formula	symmetry	method	remark	result
Mn1 O2 Sr1	No. 12	r2SCAN+U	-	unit-cell volume 221.4 Å³; number of formula units Z 4
Fe6 Ir1 Ru2	No. 71	PBEsol	doubtful	volume of the conventional unit cell 208.0 Å³; number of formula units Z 2